First-principles data

1. orthorhombic La2ZrS5 [Pnma, no. 62]: r2SCAN mean Bader atomic volume of lanthanum 20.0 Å3, mean Bader atomic volume of zirconium 12.6 Å3, mean Bader atomic volume of sulfur 25.0 Å3
2. trigonal CoPdIrO6 [P-31c, no. 163]: r²SCAN+U mean Bader atomic volume of cobalt 9.1 Å3, mean Bader atomic volume of palladium 10.7 Å3, mean Bader atomic volume of iridium 10.6 Å3, mean Bader atomic volume of oxygen 11.0 Å3
3. tetragonal Ca2TaIr4Ge3 [P-4m2, no. 115]: r2SCAN mean Bader atomic volume of calcium 13.0 Å3, mean Bader atomic volume of tantalum 15.2 Å3, mean Bader atomic volume of iridium 23.8 Å3, mean Bader atomic volume of germanium 15.8 Å3
4. rhombohedral Zr3NbC2N2 [R-3m, no. 166]: r2SCAN mean Bader atomic volume of zirconium 11.3 Å3, mean Bader atomic volume of niobium 11.3 Å3, mean Bader atomic volume of carbon 12.9 Å3, mean Bader atomic volume of nitrogen 12.9 Å3
5. ZnAl2O4 spinel [Fd-3m]: r2SCAN mean Bader atomic volume of zinc 10.1 Å3, mean Bader atomic volume of aluminum 3.2 Å3, mean Bader atomic volume of oxygen 12.4 Å3
6. RbNa2VS4 [I-42m]: r²SCAN+rVV10 mean Bader atomic volume of rubidium 27.9 Å3, mean Bader atomic volume of sodium 10.6 Å3, mean Bader atomic volume of vanadium 9.7 Å3, mean Bader atomic volume of sulfur 37.6 Å3
7. cubic LaPdBi [F-43m, no. 216]: r²SCAN+rVV10 mean Bader atomic volume of lanthanum 23.0 Å3, mean Bader atomic volume of palladium 23.5 Å3, mean Bader atomic volume of bismuth 35.2 Å3
8. TiPd3In2 [P4/mmm]: r2SCAN mean Bader atomic volume of titanium 9.8 Å3, mean Bader atomic volume of palladium 19.2 Å3, mean Bader atomic volume of indium 17.0 Å3
9. monoclinic KFeB4O6F3 [P21/c, no. 14]: r²SCAN+U mean Bader atomic volume of potassium 19.7 Å3, mean Bader atomic volume of iron 9.4 Å3, mean Bader atomic volume of boron 1.2 Å3, mean Bader atomic volume of oxygen 12.5 Å3, mean Bader atomic volume of fluorine 14.5 Å3
10. La4YSc [Cmmm]: r2SCAN mean Bader atomic volume of lanthanum 36.1 Å3, mean Bader atomic volume of yttrium 32.4 Å3, mean Bader atomic volume of scandium 33.8 Å3
11. monoclinic NaGeTeO5 [C2/c, no. 15]: r2SCAN mean Bader atomic volume of sodium 8.8 Å3, mean Bader atomic volume of germanium 8.1 Å3, mean Bader atomic volume of tellurium 10.8 Å3, mean Bader atomic volume of oxygen 15.5 Å3
12. TiTaMn2Ir2Al2 [P-4m2]: r2SCAN mean Bader atomic volume of titanium 8.9 Å3, mean Bader atomic volume of tantalum 12.6 Å3, mean Bader atomic volume of manganese 13.6 Å3, mean Bader atomic volume of iridium 25.3 Å3, mean Bader atomic volume of aluminum 5.5 Å3
13. orthorhombic Sm3OsO7 [Cmcm, no. 63]: r2SCAN mean Bader atomic volume of samarium 15.2 Å3, mean Bader atomic volume of osmium 10.7 Å3, mean Bader atomic volume of oxygen 13.2 Å3
14. orthorhombic TmOsB4 [Pbam, no. 55]: r2SCAN mean Bader atomic volume of thulium 12.3 Å3, mean Bader atomic volume of osmium 15.1 Å3, mean Bader atomic volume of boron 8.1 Å3
15. Tb2FeSi2 [C2/m]: r2SCAN mean Bader atomic volume of terbium 18.0 Å3, mean Bader atomic volume of iron 15.8 Å3, mean Bader atomic volume of silicon 23.0 Å3
16. monoclinic Sc3MgCo [P21/m, no. 11]: r2SCAN mean Bader atomic volume of scandium 17.4 Å3, mean Bader atomic volume of magnesium 31.0 Å3, mean Bader atomic volume of cobalt 24.7 Å3